Computed values

compound, symmetry, case, theory, density of states within about 0.2 eV of the Fermi level [states/eV per atom]
monoclinic C2Si3, Cm, -0.8% equibiaxial strain in (001), LDA, 0.143